* zirconium diselenide (ZrSe₂) [No. 166]: rev-vdW-DF2 bulk modulus 32 GPa
* trigonal tellurium [No. 152], substitutional N, in the growth that favours it most: r²SCAN+rVV10 with HSE06 band edges formation energy with Fermi level in mid gap 3.55 eV
* Sn₃S₂Se₄ [No. 164], +3% biaxial strain in the (0001) plane: HSE12s calculated band gap 1.51 eV
* Fr₂Cs₃HBr₄ [No. 8]: r²SCAN mean electron effective mass 0.61 electron masses
* copper zinc silicon selenide (Cu₂ZnSiSe₄) [No. 31]: SG4 calculated widest gap near the Fermi level 0.527 eV, calculated gap between filled and empty levels 0.527 eV [lab value: band gap 2.2 eV (orthorhombic, wurtzite-derived)]
* Al₂AsSe₄ [No. 126]: r²SCAN+rVV10 shifted to the HSE06 gap calculated onset above band gap 0.16 eV, onset of direct absorption at 10 per μm 2.71 eV, direct absorption at 589 nm 0.00 per μm, efficiency of an ideal solar cell 0.5 μm thick by direct absorption 10.9 %
* K₃CaMg₂H₉ [No. 164]: r²SCAN shifted to the HSE06 gap refractive index at long wavelengths 1.73, electronic permittivity 3.00, refractive index at 589 nm 1.78, birefringence at long wavelengths 0.001, birefringence at 589 nm 0.002, Abbe number 24
* PdSi₄P₄ [No. 1]: HSE06 calculated band gap 0.28 eV
* BaPd₂Al [No. 166], Al-site Pb, 1 in 8: vdW-DF3-opt2 density of states within about 0.4 eV of the Fermi level 0.491 states/eV per atom
* HfZrFeSi₂ [No. 12]: r²SCAN states at Fermi level with spin-orbit coupling 0.46 per eV per atom, cohesive energy with spin-orbit coupling 5.89 eV/atom
* CaPd₇Au₄ [No. 2]: r²SCAN nearest neighbours (Pd–Au) 2.80 Å, nearest neighbours (Pd–Pd) 2.80 Å, nearest neighbours (Ca–Pd) 2.85 Å
* Ag₂HfF₆ [No. 14]: HSE06 calculated band gap 4.41 eV